We ran r²SCAN on Ba2Ir2Zn [Immm] (remark: doubtful) and found that its intrinsic resistivity at 300 K is 114 micro-ohm cm.
When Mn(IO₃)₂ (manganese(II) iodate) [P2₁] is calculated with r²SCAN, the me* is 1.90 m₀.
We ran r²SCAN on Pa2C [P-3m1] and found that its E_f is -0.2 eV per atom.
We ran r²SCAN on the Mössbauer hyperfine parameters of 121Sb in palladium indium antimonide Pd₆In₂Sb [P6̄2m] and found that its chemical isomer shift of antimony with respect to InSb is 1.43 mm/s, its eQV_zz(Sb) is -4.92 mm/s, its Vzz at the Sb nucleus is 11.2 ×10²¹ V/m² and its asymmetry parameter of the electric field gradient at Sb is 0.00.
We ran r2SCAN+rVV10 on the scandium bismuth telluride Sc₂BiTe [Pbcm] and found that its density of states at the Fermi level with spin-orbit coupling is 0.51 per eV per atom.
We ran r2SCAN+rVV10 on alpha-titanium nitride iodide [Pmmn] and found that its K0 is 48 GPa.
We ran r²SCAN on PbZrO₃ (PZO) [Pnma] and found that its G-modulus is 70.8 GPa, its Young's modulus is 186 GPa, its ν is 0.31, its density ρ is 8.15 g cm⁻³, its bulk modulus of elasticity is 164 GPa and its Ranganathan–Ostoja-Starzewski anisotropy index is 0.13. Experiment gives PbZrO3 (Pbam) a density of 8.3 g/cm³. Experiment gives PbZrO3 (orthorhombic (I), Pbam) a bulk modulus of 154 GPa (K0' fixed at 4, Birch-Murnaghan fit, X-ray diffraction).
We ran r2SCAN+U+rVV10 on the rubidium lead cobalt chloride RbPbCo₂Cl₈ [R3̄] and found that its plasma energy ħω_p is 0.67 eV, its RMS Fermi velocity is 1.03 ×10⁵ m/s, its product of electrical resistivity ρ and carrier mean free path λ is 126 ×10⁻¹⁶ Ω m², its min. plasma freq. is 0.29 eV, its Drude plasma energy (maximum over directions) is 0.80 eV and its resistivity–mean free path product along the best axis is 94.7 ×10⁻¹⁶ Ω m².